Simulation summary

Task: estimate the r²SCAN result for orthorhombic YPd₃In₂ [Pnma].
Answer: resistivity times mean free path along worst axis 37.3 ×10⁻¹⁶ Ω m²